First-principles data

When Pm2MgSe4 [Fd-3m] is calculated with r2SCAN+rVV10, the volume of the conventional unit cell (Z = 8) is 1649 Å³. When Ag3AuIn5Sn3 [Cm] is calculated with HSE06 hybrid DFT, the cell volume V is 591.8 Å³ and the number of formula units Z is 2. When TaNb3Ru [Cm] is calculated with r2SCAN meta-GGA, the unit cell volume (Z = 2) is 169.7 Å³. When Co4GeSi [P-6m2] is calculated with DFT (PBE), the unit-cell volume is 66.75 Å³ and the number of formula units Z is 1. We ran r2SCAN meta-GGA on Pt2SnSi [P21/m] and found that its cell volume is 141.7 Å³ and its number of formula units Z is 2. When Cs2Hg2Te3 [C2/m] is calculated with DFT (PBEsol), the volume of the unit cell (Z = 2) is 577.3 Å³ and the volume per atom is 41.24 Å³. We ran r2SCAN+rVV10 on Hf3SeS [I4mm] and found that its unit cell volume (10 atoms) is 198.0 Å³ and its volume per atom is 19.80 Å³. When MoWO6 [P4mm] is calculated with DFT (PBE), the unit cell volume is 114.9 Å³ and the number of formula units Z is 1.